crystal  symmetry  theory  result
Na₂TaNbS₆  R3, rhombohedral  MACE-MPA-0 (machine-learned potential)  unit cell volume (hexagonal axes) 664.8 Å³; number of formula units Z 3
VTcC  Pca2₁, orthorhombic  r2SCAN meta-GGA  unit cell volume (Z = 4) 133.8 Å³; volume per atom 11.15 Å³
B2 ScCd  Pm-3m  GGA-PBEsol  unit cell volume 42.44 Å³; number of formula units Z 1; volume per atom 21.22 Å³
Ba₂PbZn₃O₆  C2, monoclinic  GGA-PBEsol  unit cell volume (Z = 2) 388.7 Å³
CeHfO₄  C2/c, monoclinic  GGA-PBEsol  unit cell volume 299.2 Å³; number of atoms in the cell 24
Gd₃ScO₆  Ia3̄, cubic  HSE06 hybrid DFT  unit cell volume (80 atoms) 1178 Å³
TaSe2  R-3m  r2SCAN+rVV10  unit cell volume (hexagonal axes, Z = 3) 202.7 Å³; volume per atom 22.52 Å³
TiIrSi  Pnma, orthorhombic  PET-OMAD-S (machine-learned potential)  unit cell volume 171.3 Å³; number of formula units Z 4
Pb₂NbO₂(SeO₃)₂Cl  P2₁, monoclinic  vdW-DF-cx  unit cell volume (28 atoms) 456.7 Å³; volume per atom 16.31 Å³
Sc₄SnTe₃  Pm3̄m, cubic  r2SCAN meta-GGA  unit cell volume 204.4 Å³; number of formula units Z 1
La₂Ir₄Si₄ON  P4/mmm, tetragonal  GGA-PBEsol  unit cell volume (12 atoms) 190.9 Å³
LiScO₂  I4₁/amd, tetragonal  r2SCAN meta-GGA  unit cell volume (16 atoms) 161.9 Å³
Pd₄Ag₅  C2/m, monoclinic  r2SCAN meta-GGA  unit cell volume 291.2 Å³; number of atoms in the cell 18; volume per atom 16.18 Å³
Pb₂TiO₃  P4mm, tetragonal  r2SCAN+U+rVV10  unit cell volume 201.5 Å³; number of formula units Z 2
InGaN2  P-4m2  PET-OMAD-S+D3(BJ) (machine-learned potential)  unit cell volume 52.39 Å³; number of formula units Z 1; volume per atom 13.10 Å³
GeGaSbSe₄  I4̄m2, tetragonal  GGA-PBEsol  unit cell volume (Z = 2) 333.2 Å³; volume per atom 23.80 Å³
C2Cl4S2  P21/c  r2SCAN+D3(BJ)  unit cell volume (Z = 2) 350.5 Å³
zinc-blende GaSb  F-43m  r2SCAN meta-GGA  unit cell volume 231.1 Å³; number of formula units Z 4; volume per atom 28.88 Å³
rhombohedral InSe  -  SevenNet-0+D3(BJ) (machine-learned potential)  unit cell volume (hexagonal axes) 357.3 Å³; number of atoms in the cell 12
YBiS3  P21/m  r2SCAN meta-GGA  unit cell volume 243.3 Å³; number of formula units Z 2
PbSnZnTe₃  I4mm, tetragonal  GGA-PBEsol  unit cell volume 352.4 Å³; number of formula units Z 2
NiCu₄Zn₄  I4/mmm, tetragonal  r2SCAN meta-GGA  unit cell volume 218.7 Å³; number of formula units Z 2
CoSnO₃  R3̄, rhombohedral  HSE06 hybrid DFT  unit cell volume (hexagonal axes, 30 atoms) 341.9 Å³
NaCa2GaO4  I-42m  DFT-LDA  unit cell volume (16 atoms) 224.7 Å³